According to GW (G0W0@HSE06), Ag2HgGeSe3S in Cm has a QP renormalization factor Z_VBM of 0.77 and a Z_CBM of 0.79.
At the GW (G0W0@r2SCAN) level, beta-Cu2P2O7 in C2/m shows a QP renormalization factor Z_VBM of 0.68 and a Z_CBM of 0.66.
According to GW (G0W0@r2SCAN), Hf7ZrO16 in P1 has a QP renormalization factor Z_VBM of 0.78, a Z_CBM of 0.82 and a theoretical SOC-corrected band gap of 6.32 eV.
At the GW (G0W0@r2SCAN) level, Cu(BF4)F in C2/c shows a QP renormalization factor Z_VBM of 0.69 and a Z_CBM of 0.68.
At the GW (G0W0@r2SCAN) level, SrCuSF in P4/nmm shows a QP renormalization factor Z_VBM of 0.73 and a Z_CBM of 0.81.
At the GW (G0W0@r2SCAN) level, CuAlSeS in Cc shows a QP renormalization factor Z_VBM of 0.72 and a Z_CBM of 0.80.
According to GW (G0W0@r2SCAN), AgGaO2 in Pna2_1 has a QP renormalization factor Z_VBM of 0.73 and a Z_CBM of 0.80.
At the GW (G0W0@r2SCAN) level, stannite Cu2CdGeS4 shows a QP renormalization factor Z_VBM of 0.69 and a Z_CBM of 0.77.
At the GW (G0W0@r2SCAN) level, Zn2SnGeN4 in Pmn21 shows a QP renormalization factor Z_VBM of 0.76 and a Z_CBM of 0.80.
According to GW (G0W0@HSE06), Cu2ZnSnSe3S in Cm has a QP renormalization factor Z_VBM of 0.73 and a Z_CBM of 0.78.
According to GW (G0W0@HSE06), VRhAs in Pnma has a QP renormalization factor Z_VBM of 0.72 and a Z_CBM of 0.73.
According to GW (G0W0@r2SCAN), CaTi2O4 in Cmcm has a QP renormalization factor Z_VBM of 0.67 and a Z_CBM of 0.70.